Simulation summary

Nb12Zn3Sn in Pmmm by r2SCAN => mean Bader charge (Nb) 0.27 e, mean Bader charge (Zn) -0.74 e, mean Bader charge (Sn) -1.02 e
Ag4Au4Te in I4/mmm by r2SCAN => mean Bader charge (Ag) 0.20 e, mean Bader charge (Au) -0.20 e, mean Bader charge (Te) -0.01 e
Mg2SnN in P6_3/mmc by r2SCAN => mean Bader charge (Mg) 1.65 e, mean Bader charge (Sn) -0.81 e, mean Bader charge (N) -2.50 e
Ca3Zn3In in C2/m by r2SCAN => mean Bader charge (Ca) 1.33 e, mean Bader charge (Zn) -1.08 e, mean Bader charge (In) -0.74 e